First-principles data

HSE06 predicts that rhombohedral AuSrS₂ (space group R-3m) (remark: doubtful: the cell's symmetry or starting geometry may have kept it from a lower structure) has a volume of the unit cell (hexagonal axes) of 402.7 Å³ and a number of atoms in the cell of 12.